Calculated properties

Within DFT (r2SCAN), Fe4Ni3 in I4/mmm is found to have a second-largest principal plasma energy ħω_p as a fraction of the largest of 1, a fraction of incident solar radiation absorbed by a flat surface of 35 %, a visible light transmission (VLT) at 10 nm film thickness of 18 %, a localized surface plasmon resonance quality factor −ε_1/ε_2 at 633 nm of 0.10, a reflectivity R(λ = 633 nm) of 59 % and a 633 nm reflectivity contrast between light polarizations of 4 points. monoclinic Na₃Ca₂PdO₆ in C2/m was studied in DFT (r2SCAN), where its magnetization M equals 0.08 μ_B/atom.